{"compound": "VNi7Ge2", "space_group": "I4/mmm, tetragonal", "method": "PBEsol+DMFT", "electronic heat capacity coefficient γ [mJ/(mol K²)]": 13.23}